Within HSE06, substitutional C on the O site (C_O) in triclinic RbZn2HP2O8 in P-1 (site multiplicity 2, Wyckoff letter i, coordinates 0.43, 0.7, 0.55) is found to have an E(+2/+1) - E_VBM of 1.15 eV, an E_CBM - E(+2/+1) of 4.81 eV, an E(+1/0) - E_VBM of 3.23 eV, a donor ionization energy (+1/0) of 2.73 eV, an acceptor ionization energy (0/-1) of 4.08 eV and an E_CBM - E(0/-1) of 1.88 eV.
hexagonal PbCuHo in P6_3mc was studied in r2SCAN, where its plasma frequency equals 2.08 eV, its Fermi-surface rms average of vF equals 5.54 ×10⁵ m/s, its ρ0 × λ equals 70.3 ×10⁻¹⁶ Ω m², its minimum plasma frequency equals 1.40 eV, its ωp,max equals 2.34 eV and its ρλ product along the best axis equals 57.4 ×10⁻¹⁶ Ω m².
Within r2SCAN, Ba8PdAu2P in P2/m is found to have a partial DOS of Ba 5d states at EF per eV and Ba atom of 0.68, a partial DOS of Pd 4d states at EF per eV and Pd atom of 0.047, a partial DOS of Au 5d states at EF per eV and Au atom of 0.015 and a partial DOS of P 3p states at EF per eV and P atom of 0.23.
orthorhombic Ga4CuRhSc2 in Amm2 was studied in r2SCAN, where its TCR at room temperature equals 0.36 % per K, its ρ(77 K) equals 4.7 μΩ-cm, its lowest 8 nm nanowire resistivity among the three axes at room temperature equals 31 μΩ-cm, its 300 K current-weighted mean free path of conduction electrons equals 6.3 nm, its transport relaxation time τtr (Drude model, 300 K) equals 11 fs and its Wiedemann–Franz estimate of κe at room temperature equals 25 W/m·K.
trigonal WTiS3Se in P3m1 was studied in r²SCAN+D3(BJ), where its lowest optical-branch frequency at the BZ center (negative for an imaginary mode) equals 28.78 cm^-1.
Within r²SCAN+rVV10, ThSbSe in P4/nmm is found to have a centroid of the occupied Sb 5p PDOS (EF = 0) of -3.74 eV, an electron occupation of the 4p subshell per selenium atom of 4.4 and a centroid of the occupied Se 4p PDOS (EF = 0) of -4.60 eV.
tetragonal Fe2BaSbAs in I4mm was studied in PET-OMat-S (machine-learned potential), where its volume equals 22.2 A^3/atom.
triclinic C10H8ClN3O2 in P-1 was studied in r²SCAN+rVV10, where its electron occupation of the 2p subshell per nitrogen atom equals 3.2, its occupied N 2p band center relative to the valence band maximum equals -5.20 eV, its electron occupation of the 3p subshell per chlorine atom equals 5.1 and its occupied Cl 3p band center relative to the valence band maximum equals -3.64 eV.
Within r²SCAN with HSE06 band edges, P on C's site in Y4C7 in P21/c (site 4e at 0.21 0.12 0.95) is found to have an E(+1/0) - E_VBM of 1.17 eV and a donor ionization energy (+1/0) of 0.01 eV.
Within r²SCAN+rVV10, rhombohedral BiTlNaRb in R3m is found to have an EFG Vzz (Rb) of -2.80 ×10²¹ V/m², an EFG asymmetry parameter η at the Rb site of 0.00, a Rb quadrupolar coupling magnitude of 9.05 MHz, a highest zero-field quadrupole resonance frequency of the Rb nuclei of 4.52 MHz, an EFG Vzz (Na) of 1.67 ×10²¹ V/m² and an EFG asymmetry parameter η at the Na site of 0.00.
In3O2F5 in Pnma (at 300 K) was studied in r2SCAN, where its median mean free path of heat carriers equals 15 nm, its median heat-carrier speed equals 2.6 km s⁻¹ and its median relaxation time τ of the heat carriers equals 4.6 ps.
Within r²SCAN with HSE06 band edges, substitutional S on the F site (S_F) in orthorhombic PtF4 in Fdd2 (16b (0.12 0.09 0.26), allowed μi giving the lowest defect E_form) is found to have a defect formation energy at the valence band maximum (q = 0) of 2.65 eV.